crystal & method & remark & log-log slope of magnetic moment versus volume & modulus of hydrostatic compression [GPa] \\
\hline
perovskite-type BRh3Sm & r²SCAN & 4f moments left out & 5.46 & 190 \\